We ran r2SCAN on Cr4 Ga1 V1 (C2/m) (remark: metallic, and in good metals electrons carry most of the heat) and found that its B/G is 1.15, its longitudinal wave velocity is 5.94 km s⁻¹, its shear wave velocity is 3.76 km s⁻¹, its Debye sound velocity vD is 4.14 km s⁻¹, its Debye temperature is 519 K and its minimum lattice thermal conductivity κ_min is 1.3 W m⁻¹ K⁻¹. We ran r2SCAN on Cu2 In1 Ti2 (P4/mbm) (remark: metallic, and in good metals electrons carry most of the heat) and found that its B/G is 1.81, its longitudinal wave velocity is 5.56 km s⁻¹, its shear wave velocity is 3.14 km s⁻¹, its Debye sound velocity vD is 3.49 km s⁻¹, its Debye temperature is 416 K and its minimum lattice thermal conductivity κ_min is 1.1 W m⁻¹ K⁻¹. When NASICON-type AgTi2(PO4)3 is calculated with r2SCAN, the B/G is 2.42, the longitudinal wave velocity is 7.87 km s⁻¹, the shear wave velocity is 4.06 km s⁻¹, the Debye sound velocity vD is 4.55 km s⁻¹, the Debye temperature is 577 K and the minimum lattice thermal conductivity κ_min is 1.6 W m⁻¹ K⁻¹. When ScV3Ru4 (P4/mmm) is calculated with r2SCAN (remark: metallic, and in good metals electrons carry most of the heat), the B/G is 2.41, the longitudinal wave velocity is 6.10 km s⁻¹, the shear wave velocity is 3.15 km s⁻¹, the Debye sound velocity vD is 3.53 km s⁻¹, the Debye temperature is 435 K and the minimum lattice thermal conductivity κ_min is 1.2 W m⁻¹ K⁻¹. We ran r2SCAN+rVV10 on Ba2 Bi2 O1 Sr2 (I4/mmm) and found that its B/G is 1.55, its longitudinal wave velocity is 3.47 km s⁻¹, its shear wave velocity is 2.04 km s⁻¹, its Debye sound velocity vD is 2.26 km s⁻¹, its Debye temperature is 209 K and its minimum lattice thermal conductivity κ_min is 0.40 W m⁻¹ K⁻¹. We ran r2SCAN on Hf4MnZn3 (P4/mmm) (remark: metallic, and in good metals electrons carry most of the heat) and found that its B/G is 2.05, its longitudinal wave velocity is 4.37 km s⁻¹, its shear wave velocity is 2.38 km s⁻¹, its Debye sound velocity vD is 2.65 km s⁻¹, its Debye temperature is 306 K and its minimum lattice thermal conductivity κ_min is 0.76 W m⁻¹ K⁻¹. When La2Mg6Ga3 (P-62m) is calculated with r2SCAN (remark: metallic, and in good metals electrons carry most of the heat), the B/G is 1.98, the longitudinal wave velocity is 4.54 km s⁻¹, the shear wave velocity is 2.49 km s⁻¹, the Debye sound velocity vD is 2.78 km s⁻¹, the Debye temperature is 286 K and the minimum lattice thermal conductivity κ_min is 0.63 W m⁻¹ K⁻¹. When Mg2 Mn1 O3 (Immm) is calculated with r2SCAN+U, the B/G is 1.55, the longitudinal wave velocity is 8.47 km s⁻¹, the shear wave velocity is 4.98 km s⁻¹, the Debye sound velocity vD is 5.52 km s⁻¹, the Debye temperature is 766 K and the minimum lattice thermal conductivity κ_min is 2.2 W m⁻¹ K⁻¹. When CaY4S6 (Cmcm) is calculated with r2SCAN (remark: metallic, and in good metals electrons carry most of the heat), the B/G is 1.93, the longitudinal wave velocity is 5.68 km s⁻¹, the shear wave velocity is 3.14 km s⁻¹, the Debye sound velocity vD is 3.50 km s⁻¹, the Debye temperature is 368 K and the minimum lattice thermal conductivity κ_min is 0.83 W m⁻¹ K⁻¹. When Ba3Ca4Sn4 (Immm) is calculated with r2SCAN, the B/G is 1.45, the longitudinal wave velocity is 3.70 km s⁻¹, the shear wave velocity is 2.22 km s⁻¹, the Debye sound velocity vD is 2.45 km s⁻¹, the Debye temperature is 220 K and the minimum lattice thermal conductivity κ_min is 0.41 W m⁻¹ K⁻¹. When Al8 Cr4 Nd1 (I4/mmm) is calculated with r2SCAN (remark: metallic, and in good metals electrons carry most of the heat), the B/G is 1.14, the longitudinal wave velocity is 6.89 km s⁻¹, the shear wave velocity is 4.38 km s⁻¹, the Debye sound velocity vD is 4.82 km s⁻¹, the Debye temperature is 563 K and the minimum lattice thermal conductivity κ_min is 1.3 W m⁻¹ K⁻¹. When Bi1 Ga1 O6 Sr2 (P2_1/c) is calculated with r2SCAN, the B/G is 2.08, the longitudinal wave velocity is 5.83 km s⁻¹, the shear wave velocity is 3.16 km s⁻¹, the Debye sound velocity vD is 3.52 km s⁻¹, the Debye temperature is 446 K and the minimum lattice thermal conductivity κ_min is 1.2 W m⁻¹ K⁻¹.